Simulation summary

[PET-OMat-S (machine-learned potential)] AlInPSb in No. 156: volume of the conventional unit cell = 111.8 Å³, number of formula units Z = 1
[r2SCAN+rVV10] ordered Hg₀.₈Zn₀.₂S in No. 160: volume of the conventional unit cell (hexagonal axes, 30 atoms) = 728.1 Å³
[r²SCAN] Bi₂GeO₅ in No. 36: volume of the conventional unit cell (Z = 4) = 468.8 Å³
[r²SCAN] GaMgRu in No. 107: volume of the conventional unit cell (6 atoms) = 91.85 Å³